Simulation summary

crystal & space group & functional & result \\
\hline
MnPtGe & F$\bar{4}$3m, No. 216 & r2SCAN meta-GGA & unit-cell volume 209.5 Å³; number of formula units Z 4; volume per atom 17.46 Å³ \\
Ag2 Cu1 Se4 Sn1 & I-4 & DFT (PBEsol) & unit-cell volume (Z = 2) 396.2 Å³ \\
ScAlN$_{2}$ & R3m, No. 160 & DFT (PBEsol) & unit-cell volume (hexagonal axes, 12 atoms) 147.9 Å³ \\
Mg$_{6}$InSn & P4/mmm, No. 123 & r2SCAN meta-GGA & unit-cell volume (8 atoms) 177.4 Å³ \\